DFT results

alpha-AgGaO$_2$ (R-3m), Ag diffusion via vacancies, ion charge: 1, path: the easiest | r²SCAN on a learned potential's paths | E$_{mig}$ 0.54 eV
Sn3TeS3Se2 (P3m1) | rVV10 (remark: without LO-TO splitting) | top zone-centre optical mode 286 cm^-1